Ta3Nb3V2Ir8Ge8 (P-4) by Meep, on r²SCAN with the gap of HSE06 -> wire-grid transmittance at 365 nm 57 %